Simulation summary

Hg₆S₂Se₅Zn (space group No. 160) by PET-MAD-S 1.6 (machine-learned potential) → volume of the conventional unit cell (hexagonal axes, 42 atoms) 1162 Å³
LaPb₂Ru₃ (space group No. 191) by DFT-PBEsol → volume of the conventional unit cell (6 atoms) 123.2 Å³, volume per atom 20.53 Å³
GeHfO4 (space group P21/c) by MACE-MPA-0 (machine-learned potential) → volume of the conventional unit cell (12 atoms) 133.5 Å³
HfSi₃₁ (space group No. 217) by DFT-r2SCAN → volume of the conventional unit cell (Z = 2) 1321 Å³, volume per atom 20.64 Å³